Calculated properties

According to r2SCAN, LiBe2P2 (P-3m1) has a cell volume V (Z = 1) of 69.80 Å³.
According to rigid-ion Morse (force field), ZnSiO₃ (Amm2) has a cell volume V of 126.6 Å³ and a number of atoms in the cell of 10.
At the MACE-MPA-0 (machine-learned potential) level, antiperovskite Sc₃InN (Pm3̄m) shows a cell volume V (5 atoms) of 89.65 Å³ and a volume per atom of 17.93 Å³.
At the r2SCAN level, Ba₂ScNbO₆ (P3̄m1) shows a cell volume V (Z = 3) of 434.4 Å³ and a volume per atom of 14.48 Å³.
According to HSE06, Mg2ZnPN (P4/mmm) has a cell volume V (Z = 1) of 69.90 Å³.
At the r2SCAN level, Yb2P (R-3m) shows a cell volume V (hexagonal axes) of 267.9 Å³, a number of formula units Z of 3 and a volume per atom of 29.77 Å³.
According to PBEsol, Y₂Ni₂Ga₃ (C2/m) has a cell volume V (14 atoms) of 239.5 Å³.
According to r2SCAN, Al₄PAs₃ (Amm2) has a cell volume V of 355.9 Å³, a number of atoms in the cell of 16 and a volume per atom of 22.24 Å³.
According to r2SCAN, Ti₂RhH₂ (I4/mmm) has a cell volume V of 101.5 Å³ and a number of atoms in the cell of 10.
According to r2SCAN+rVV10, SnSCNF (Pnma) has a cell volume V (20 atoms) of 385.4 Å³.
According to r2SCAN, Al₄Sb₃N (P4̄3m) has a cell volume V of 184.5 Å³ and a number of formula units Z of 1.
According to r2SCAN, Ag2InNbO5 (P4mm) has a cell volume V (9 atoms) of 129.9 Å³ and a volume per atom of 14.43 Å³.